Computed values

Within HSE, La$_{3}$Y$_{5}$Mg$_{4}$Te$_{4}$Se$_{12}$ (space group Pm) is found to have a unit cell volume of 873.6 Å³ and a number of atoms in the cell of 28.
Nb2RuMo (space group P4/mmm) was studied in r²SCAN, where its volume of the conventional unit cell (Z = 1) equals 64.95 Å³.
Within PET-OMAD-S (machine-learned potential), L12 AuAg$_{3}$ (space group Pm$\bar{3}$m) is found to have a unit-cell volume of 66.59 Å³, a number of atoms in the cell of 4 and a volume per atom of 16.65 Å³.
InGaN$_{2}$ (space group R3m) was studied in SevenNet-0 (machine-learned potential), where its unit cell volume (hexagonal axes, 12 atoms) equals 166.6 Å³.
RhSiSe$_{3}$Cl (space group C2/m) was studied in r2SCAN+rVV10, where its unit-cell volume (72 atoms) equals 1732 Å³.
SnTi$_{2}$S$_{5}$Se (space group Cm) was studied in r2SCAN+rVV10, where its unit cell volume (18 atoms) equals 385.4 Å³.
FePt$_{4}$ (space group I4/m) was studied in EAM (force field), where its unit cell volume equals 141.1 Å³ and its number of formula units Z equals 2.
Within r²SCAN, ScZrP$_{2}$ (space group R$\bar{3}$m) is found to have a volume of the conventional unit cell (hexagonal axes, Z = 3) of 223.0 Å³.
Within GGA-PBEsol, Ta$_{2}$NbWC$_{4}$ (space group R3m) is found to have a conventional cell volume (hexagonal axes) of 258.5 Å³, a number of formula units Z of 3 and a volume per atom of 10.77 Å³.
Within PET-OMat-S (machine-learned potential), TaNbAl$_{6}$ (space group P4/mmm) is found to have a unit cell volume of 128.1 Å³, a number of atoms in the cell of 8 and a volume per atom of 16.01 Å³.
Within MACE-MPA-0 (machine-learned potential), HfCo$_{2}$Ni$_{2}$Al$_{3}$ (space group P$\bar{4}$m2) is found to have a volume of the conventional unit cell (Z = 1) of 102.9 Å³.
LiMn4N5 (space group I4/m) was studied in r²SCAN, where its cell volume equals 173.8 Å³ and its number of formula units Z equals 2.
Within r2SCAN+rVV10, Na$_{3}$As$_{7}$ (space group R3m) is found to have a unit-cell volume (hexagonal axes) of 723.3 Å³ and a number of atoms in the cell of 30.
Ge$_{3}$S$_{2}$Se$_{4}$ (space group P3m1) was studied in rVV10, where its cell volume V equals 203.7 Å³ and its number of formula units Z equals 1.
Within r²SCAN, CaCu$_{2}$Al (space group P6$_{3}$/mmc) is found to have a cell volume V (Z = 2) of 153.6 Å³.
Within LDA, SrS$_{3}$ (space group Aea2) is found to have a volume of the conventional unit cell of 368.3 Å³ and a number of atoms in the cell of 16.
Y$_{3}$Ni$_{2}$Au (space group P4/mmm) was studied in HISS, where its unit cell volume (6 atoms) equals 123.4 Å³.
Within r2SCAN+U, Cs$_{2}$CuO$_{2}$ (space group Immm) is found to have a volume of the conventional unit cell (10 atoms) of 261.8 Å³.
MgAg$_{2}$GeSe$_{4}$ (space group Ama2) was studied in r²SCAN, where its unit-cell volume (32 atoms) equals 826.8 Å³.
ThSeS (space group P4/nmm) was studied in r2SCAN+rVV10, where its cell volume (Z = 2) equals 145.2 Å³.
Within HISS, Lu3ScB8 (space group P6/mmm) is found to have a unit cell volume (Z = 1) of 129.9 Å³.
ZrAg4 (space group C2/m) was studied in EAM (force field), where its unit cell volume equals 182.6 Å³ and its number of formula units Z equals 2.
Mg$_{2}$PbSe$_{2}$S (space group Cmc2$_{1}$) was studied in r²SCAN, where its unit cell volume (Z = 4) equals 684.5 Å³ and its volume per atom equals 28.52 Å³.
Within HSE, NpO$_{3}$ (space group I4/mcm) is found to have a cell volume (16 atoms) of 287.7 Å³.
TaMoSi (space group P-62m) was studied in HSE, where its cell volume (Z = 3) equals 136.0 Å³.
Within GGA-PBEsol, Fe2PtAl3 (space group P4/mmm) is found to have a volume of the unit cell (Z = 1) of 73.77 Å³.
CsSrI$_{3}$ (space group Cmcm) was studied in HSE, where its cell volume (Z = 4) equals 987.7 Å³ and its volume per atom equals 49.38 Å³.
Within r²SCAN, MnAlSi$_{2}$ (space group C2/m) is found to have a conventional cell volume of 1029 Å³, a number of atoms in the cell of 64 and a volume per atom of 16.08 Å³.
Within r2SCAN+rVV10, Y$_{5}$PSe$_{5}$ (space group C2/m) is found to have a volume of the unit cell (22 atoms) of 557.3 Å³.
CsCl-type ScAg was studied in GGA-PBEsol, where its unit cell volume (2 atoms) equals 38.69 Å³.
FeOCl·H$_{2}$O (space group P$\bar{1}$) was studied in r2SCAN+rVV10, where its unit cell volume (12 atoms) equals 136.3 Å³.
Within GGA-PBEsol, YCu$_{2}$BiO$_{2}$Se$_{2}$ (space group Cm) is found to have a volume of the unit cell (48 atoms) of 784.7 Å³.